Simulation summary

rhombohedral MgNi₄O₈ (R3̄m, #166) / r2SCAN+DMFT at 600 K with no U on the anions / E(α = 5 μm⁻¹) in DMFT (insulator) 1.7 eV / DMFT solar absorptance of an insulating film 200 nm thick 64 % / DMFT absorption coefficient at 633 nm 13.8 per μm / DMFT reflectance at 633 nm 36 %